Simulation summary

- alpha-Al2O3 [R-3c], F on O's site: PBE0 metastable E(0/+1) - E_VBM 8.44 eV, metastable E(-1/0) - E_VBM 7.37 eV
- monoclinic HfO2 [P21/c], Li interstitial neighboring S substituting for O: HSE06 (remark: a level of S_O–Li_i may be missing) metastable E(+3/+4) - E_VBM 0.69 eV, metastable E_CBM - E(+3/+4) 4.99 eV, metastable E(+2/+3) - E_VBM 2.38 eV, metastable E_CBM - E(+2/+3) 3.31 eV, metastable E(+1/+2) - E_VBM 1.34 eV, metastable E_CBM - E(+1/+2) 4.34 eV
- InGaZnO4 [P2/m], Ga vacancy defect neighboring N substituting for O, an ordered alloy: r2SCAN metastable E(-2/-1) - E_VBM 1.66 eV, metastable E(-3/-2) - E_VBM 1.62 eV